| Compound | Symmetry | Case | Method | Electronic specific heat coefficient C_el/T [mJ/(mol K²)] |
|---|---|---|---|---|
| tetragonal LuCoPO | P4/nmm, tetragonal | +1.5% (001) biaxial strain | PBEsol+DMFT | 8.724 |
| hexagonal Zr₂NiAs₂ (zirconium nickel arsenide) | P6₃/mmc, hexagonal | - | PBEsol+DMFT | 1.190 |
| tetragonal Nb₃Ge₂ (niobium germanide) | P4/mbm, tetragonal | (100)-oriented surface, 3.4 Å thin film | PBEsol+DMFT | 16.595 |
| tetragonal intermetallic Pt₅NiCu₄ | P4/mmm, tetragonal | - | PBEsol+DMFT | 41.88 |
| trigonal HfMoTi₂S₈ (hafnium molybdenum titanium sulfide) | P3m1, trigonal | - | PBEsol+DMFT | 4.27 |
| tetragonal TaVGe (tantalum vanadium germanide) | P4/nmm, tetragonal | - | PBEsol+DMFT | 4.392 |
| trigonal TaNb₆WC₄ (tantalum niobium tungsten carbide) | P3m1, trigonal | +1% (0001) biaxial strain | PBEsol+DMFT | 10.57 |
| tetragonal Hf₂Ti₂O (hafnium titanium oxide) | P4/mmm, tetragonal | uniaxial [110] strain of -1% | PBEsol+DMFT | 10.120 |
| orthorhombic RhP (rhodium phosphide) | Pnma, orthorhombic | - | PBEsol+DMFT | 1.952 |
| rhombohedral intermetallic LaIrNi₂ | R3m, rhombohedral | - | PBEsol+DMFT | 9.472 |
| trigonal W₅MoN₆ (tungsten molybdenum nitride) | P3m1, trigonal | - | PBEsol+DMFT | 21.36 |
| B11 TiAg | P4/nmm | +0.8% uniaxial strain along [110] | PBEsol+DMFT | 1.828 |
| CoTe | P4/nmm | sheet, 1 layer | PBEsol+DMFT | 9.440 |
| orthorhombic NbV₂Si (niobium vanadium silicide) | Ama2, orthorhombic | - | PBEsol+DMFT | 16.852 |
| trigonal Ru₂IrO₆ (ruthenium iridium oxide) | P3̄m1, trigonal | -1.6% (0001) biaxial strain | PBEsol+DMFT | 10.620 |
| Mn2GaC | C2/m | - | PBEsol+DMFT | 46.68 |